Q: What does HSE06 give for wollastonite (monocalcium silicate) (P-1)?
A: The calculated band gap is 6.66 eV.

Task: estimate the PBEsol result for La6Al2O (Fm-3m).
Answer: calculated band gap 0.00 eV

Task: estimate the r²SCAN result for CrFe4Ir (F-43m).
Answer: calculated band gap 0.00 eV

Task: estimate the HSE06 result for C8H11N5O3 (P-1).
Answer: calculated band gap 4.22 eV